DFT results

Calculations on Er-124 (Cu₄ErBa₂O₈) with r2SCAN yield an energy above hull (E_hull) of 0.0 meV atom⁻¹, a density of states at the Fermi energy of 0.15 per eV per atom, a bare Sommerfeld coefficient of 5.2 mJ/(mol K²), a ρ_calc of 6.85 g/cm^3 and a net moment of the non-4f electrons of 0.00 μB per formula unit. Calculations on ZrOsGe (P-62m) with r2SCAN yield an energy above hull (E_hull) of 21 meV atom⁻¹, a cohesive energy of 6.58 eV per atom, a density of states at the Fermi energy of 0.44 per eV per atom, a bare Sommerfeld coefficient of 3.15 mJ/(mol K²), a ρ_calc of 11.79 g/cm^3 and a spin-orbit-corrected formation energy per atom of -0.678 eV per atom. Calculations on tetragonal Cu₄LaSi₃ (P4/mmm, #123) with r2SCAN yield an energy above hull (E_hull) of 69 meV atom⁻¹, a cohesive energy of 4.55 eV per atom, a density of states at the Fermi energy of 0.35 per eV per atom, a bare Sommerfeld coefficient of 6.56 mJ/(mol K²) and a ρ_calc of 6.28 g/cm^3. With r2SCAN, we obtain for rhombohedral InWTi₆ (R3̄m, #166) an energy above hull (E_hull) of 14 meV atom⁻¹, a cohesive energy of 4.91 eV per atom, a density of states at the Fermi energy of 0.83 per eV per atom, a bare Sommerfeld coefficient of 15.68 mJ/(mol K²), a ρ_calc of 6.88 g/cm^3 and a spin-orbit-corrected formation energy per atom of -0.094 eV per atom. With r2SCAN, we obtain for rhombohedral Ni₃Cu₃Te₈ (R3̄m, #166) an energy above hull (E_hull) of 41 meV atom⁻¹, a cohesive energy of 3.26 eV per atom, a density of states at the Fermi energy of 0.62 per eV per atom, a bare Sommerfeld coefficient of 20.4 mJ/(mol K²), a ρ_calc of 7.17 g/cm^3 and a spin-orbit-corrected formation energy per atom of -0.133 eV per atom. With r2SCAN, we obtain for tetragonal ZnCu₂Pt (P4/mmm, #123) an energy above hull (E_hull) of 0.0 meV atom⁻¹, a cohesive energy of 4.07 eV per atom, a density of states at the Fermi energy of 0.19 per eV per atom, a bare Sommerfeld coefficient of 1.84 mJ/(mol K²), a ρ_calc of 12.5 g/cm^3 and a spin-orbit-corrected formation energy per atom of -0.319 eV per atom. Calculations on MgHf2In3 (Cmmm) with r2SCAN yield an energy above hull (E_hull) of 0.0 meV atom⁻¹, a cohesive energy of 3.86 eV per atom, a density of states at the Fermi energy of 0.33 per eV per atom, a bare Sommerfeld coefficient of 4.74 mJ/(mol K²), a ρ_calc of 9.42 g/cm^3 and a spin-orbit-corrected formation energy per atom of -0.257 eV per atom. With r2SCAN, we obtain for tetragonal Pt₄Pd₄Mo (I4/mmm, #139) an energy above hull (E_hull) of 0.0 meV atom⁻¹, a cohesive energy of 5.14 eV per atom, a density of states at the Fermi energy of 1.05 per eV per atom, a bare Sommerfeld coefficient of 22.32 mJ/(mol K²), a ρ_calc of 15.93 g/cm^3 and a spin-orbit-corrected formation energy per atom of -0.161 eV per atom. Calculations on W3Mo (Cmmm) with r2SCAN yield an energy above hull (E_hull) of 5 meV atom⁻¹, a cohesive energy of 7.38 eV per atom, a density of states at the Fermi energy of 0.41 per eV per atom, a bare Sommerfeld coefficient of 3.84 mJ/(mol K²), a ρ_calc of 16.96 g/cm^3 and a spin-orbit-corrected formation energy per atom of 0.006 eV per atom. With r2SCAN, we obtain for cubic ZnAg₂Hf (Fm3̄m, #225) an energy above hull (E_hull) of 126 meV atom⁻¹, a cohesive energy of 3.40 eV per atom, a density of states at the Fermi energy of 0.35 per eV per atom, a bare Sommerfeld coefficient of 3.28 mJ/(mol K²), a ρ_calc of 11.04 g/cm^3 and a spin-orbit-corrected formation energy per atom of -0.009 eV per atom. Calculations on tetragonal Al₅Fe₂V (I4/mmm, #139) with r2SCAN yield an energy above hull (E_hull) of 48 meV atom⁻¹, a cohesive energy of 4.24 eV per atom, a density of states at the Fermi energy of 0.37 per eV per atom, a bare Sommerfeld coefficient of 7.04 mJ/(mol K²) and a ρ_calc of 4.54 g/cm^3. With r2SCAN, we obtain for hexagonal In₂Pd₃ (P6₃/mmc, #194) an energy above hull (E_hull) of 27 meV atom⁻¹, a cohesive energy of 3.98 eV per atom, a density of states at the Fermi energy of 0.26 per eV per atom, a bare Sommerfeld coefficient of 3.05 mJ/(mol K²) and a ρ_calc of 9.78 g/cm^3.